Computed values

At the Boltzmann equation in r2SCAN, with Y's mass set to 157.2 level, Gd5O12Y3 [I2_12_12_1, No. 24] (temperature: 300, mass of: Y, mass: 157.2) shows a mean relative phonon linewidth at 300 K (BTE, r2SCAN, one element's mass changed) of 1.42 %, a share of κ_lat due to interband phonon tunnelling at 300 K (r2SCAN, Boltzmann equation, mass substitution on one element) of 6.86 %, a Γ_4ph/Γ_total of heat-carrying phonons at 300 K (r2SCAN, BTE, mass of one element changed) of 2.4 % and a phonon mean free path at 50% cumulative lattice thermal conductivity at 300 K (BTE, r2SCAN, one element's mass changed) of 135.7 nm. At the Boltzmann equation in r2SCAN+rVV10, with Au's mass set to 127.6 level, AuTe4Y5 [I4/m, No. 87] (temperature: 300, mass of: Au, mass: 127.6) shows a mean relative phonon linewidth at 300 K (BTE, r2SCAN, one element's mass changed) of 0.83 %, a share of κ_lat due to interband phonon tunnelling at 300 K (r2SCAN, Boltzmann equation, mass substitution on one element) of 2.25 %, a Γ_4ph/Γ_total of heat-carrying phonons at 300 K (r2SCAN, BTE, mass of one element changed) of 11.2 % and a phonon mean free path at 50% cumulative lattice thermal conductivity at 300 K (BTE, r2SCAN, one element's mass changed) of 29.1 nm.